Calculated properties

[r²SCAN+rVV10] ZrLaSe3 (Cmcm): L* (CIELAB colour) = 58, a* coordinate in CIELAB color space = -2, yellowness (b*) = -12, chroma (C*_ab) = 12
[r²SCAN+rVV10] Y8Si3Te3Se (R-3m): L* (CIELAB colour) = 67, a* coordinate in CIELAB color space = 3, yellowness (b*) = 4, chroma (C*_ab) = 5
[r²SCAN+rVV10] AuGeTe3 (C2/m): L* (CIELAB colour) = 70, a* coordinate in CIELAB color space = 4, yellowness (b*) = 4, chroma (C*_ab) = 6
[r²SCAN] Zn2Rh3Nb (P4/mmm): L* (CIELAB colour) = 76, a* coordinate in CIELAB color space = 0.00, yellowness (b*) = 0.00, chroma (C*_ab) = 0.00
[r²SCAN] PtSc4GeO (Cmcm): L* (CIELAB colour) = 74, a* coordinate in CIELAB color space = -2, yellowness (b*) = 4, chroma (C*_ab) = 5
[r²SCAN] CuAuZn2 (Pmmn): L* (CIELAB colour) = 90, a* coordinate in CIELAB color space = -3, yellowness (b*) = 28, chroma (C*_ab) = 28
[r²SCAN] NiSc6Si2 (P-62m): L* (CIELAB colour) = 72, a* coordinate in CIELAB color space = -6, yellowness (b*) = -3, chroma (C*_ab) = 7
[r²SCAN] CuNi5Ti2 (I4/mmm): L* (CIELAB colour) = 85, a* coordinate in CIELAB color space = 1, yellowness (b*) = 1, chroma (C*_ab) = 1
[r²SCAN] Ir3HfMg2 (Cmmm): L* (CIELAB colour) = 78, a* coordinate in CIELAB color space = 2, yellowness (b*) = 6, chroma (C*_ab) = 7
[r²SCAN] PtSc3N (Pm-3m): L* (CIELAB colour) = 67, a* coordinate in CIELAB color space = -1, yellowness (b*) = 0.00, chroma (C*_ab) = 1
[r²SCAN+rVV10] InTeS (Cmcm): L* (CIELAB colour) = 66, a* coordinate in CIELAB color space = -4, yellowness (b*) = -2, chroma (C*_ab) = 5
[r²SCAN] MoZr2Ge6 (C222): L* (CIELAB colour) = 80, a* coordinate in CIELAB color space = -1, yellowness (b*) = 0.00, chroma (C*_ab) = 1
[r²SCAN] Mg11Ba (I41/amd): L* (CIELAB colour) = 92, a* coordinate in CIELAB color space = 0.00, yellowness (b*) = -1, chroma (C*_ab) = 1
[r²SCAN+rVV10] HgSbP (P3m1): L* (CIELAB colour) = 84, a* coordinate in CIELAB color space = -2, yellowness (b*) = -5, chroma (C*_ab) = 5
[r²SCAN] IrRh3Y4 (P4/mmm): L* (CIELAB colour) = 74, yellowness (b*) = 18, chroma (C*_ab) = 19
[r²SCAN] Au5Cu2Pd4 (C2/m): L* (CIELAB colour) = 81, a* coordinate in CIELAB color space = 1, yellowness (b*) = 5, chroma (C*_ab) = 5